Calculated properties

PdRhO2 delafossite, -3% [11-20] uniaxial strain / PBEsol+DMFT / γ_el 1.716 mJ/(mol K²)
Sn3Cu2 (space group P6_3/mmc) / r2SCAN / ΔE_hull 72 meV/atom / atomisation energy per atom 3.44 eV atom⁻¹ / DOS at E_F 0.39 per eV per atom / unenhanced Sommerfeld coefficient γ 4.60 mJ/(mol K²) / ρ_calc 7.77 g/cm3 / DFT+SOC formation energy 0.076 eV atom⁻¹
AlCaSr2 (space group P4mm) / r2SCAN / ΔE_hull 60 meV/atom / atomisation energy per atom 2.40 eV atom⁻¹ / DOS at E_F 0.31 per eV per atom / unenhanced Sommerfeld coefficient γ 2.96 mJ/(mol K²) / ρ_calc 2.53 g/cm3
TlRhLa (space group P-62m) / r2SCAN / ΔE_hull 0.0 meV/atom / atomisation energy per atom 4.47 eV atom⁻¹ / DOS at E_F 0.76 per eV per atom / unenhanced Sommerfeld coefficient γ 5.37 mJ/(mol K²) / ρ_calc 10.42 g/cm3 / DFT+SOC formation energy -0.676 eV atom⁻¹
Ni2NdMgP2 (space group P-3m1) / PBEsol+DMFT / γ_el 8.286 mJ/(mol K²)
Ni3Mg2Si (space group R-3m) / PBEsol / lowest zone-center optical phonon frequency (negative if imaginary) 125.9 cm-1 / average linear thermal expansion coefficient at 300 K 11.53 ×10⁻⁶ K⁻¹ / in-plane (⊥ c) coefficient of linear thermal expansion at 300 K 12.57 ×10⁻⁶ K⁻¹ / linear thermal expansion coefficient parallel to the c axis at 300 K 9.441 ×10⁻⁶ K⁻¹ / Grüneisen γ(300 K) 1.637 / C_p at 300 K 138.30 J/(mol K)
InNi4Zr (space group F-43m) / PBEsol+DMFT / γ_el 18.114 mJ/(mol K²)
Mn3Co4Ge (space group R-3m) / r²SCAN, harmonic / upper edge divided by lower edge of the lowest-frequency gap in the r2SCAN phonon spectrum (set to 1 without a gap) 1 / r2SCAN ZPE 42.3 meV/atom / DFT (r2SCAN) vibrational entropy at T = 298 K 199.2 J/(mol K)
Li6Mg3CrGe2O12 (space group P1) / a learned potential, harmonic, on a structure that the potential relaxed and DFT didn't / MLIP ratio of the top to the bottom of the first phonon gap (1 if gapless) 1.13 / E_ZP (ML potential) 78.6 meV/atom / vibrational entropy at 298 K from a machine-learning potential 358 J/(mol K)
SnAu6Pd2 (space group P4_2/mnm) / r2SCAN / ΔE_hull 32 meV/atom / atomisation energy per atom 3.70 eV atom⁻¹ / DOS at E_F 0.35 per eV per atom / unenhanced Sommerfeld coefficient γ 7.47 mJ/(mol K²) / ρ_calc 16.09 g/cm3 / DFT+SOC formation energy -0.144 eV atom⁻¹
NiPd2Te2 (010) (space group Ibam), 5.6-Å-thick slab / PBEsol+DMFT / γ_el 8.695 mJ/(mol K²)
TlMn3Br8 (space group R-3m) / r²SCAN+U+rVV10 / ΔE_hull 52 meV/atom / DOS at E_F 0.26 per eV per atom / unenhanced Sommerfeld coefficient γ 7.3 mJ/(mol K²) / ρ_calc 4.89 g/cm3 / DFT+SOC formation energy -1.060 eV atom⁻¹
Al3NiCa3Si2 (10-10) (space group P-62m), 5.9-Å-thick slab / PBEsol+DMFT / γ_el 23.967 mJ/(mol K²)
AuLa4Se2S (space group P2/m) / r²SCAN+rVV10 / ΔE_hull 46 meV/atom / atomisation energy per atom 5.58 eV atom⁻¹ / DOS at E_F 0.79 per eV per atom / unenhanced Sommerfeld coefficient γ 14.96 mJ/(mol K²) / ρ_calc 7.00 g/cm3 / DFT+SOC formation energy -1.937 eV atom⁻¹
Cd2As3I (space group C2/c) / r²SCAN+rVV10 / lattice vibrational entropy at 50 K 48.6 J/(mol K) / lattice vibrational entropy at 100 K 110.4 J/(mol K) / lattice vibrational entropy at 200 K 196.8 J/(mol K) / lattice vibrational entropy at 298 K 252.6 J/(mol K) / lattice vibrational entropy at 600 K 355.2 J/(mol K) / lattice vibrational entropy at 1000 K 430.8 J/(mol K)
Zn3IrRh2Y3 (space group P-62m) / r2SCAN / ΔE_hull 27 meV/atom / atomisation energy per atom 4.59 eV atom⁻¹ / DOS at E_F 0.47 per eV per atom / unenhanced Sommerfeld coefficient γ 9.99 mJ/(mol K²) / ρ_calc 8.44 g/cm3 / DFT+SOC formation energy -0.717 eV atom⁻¹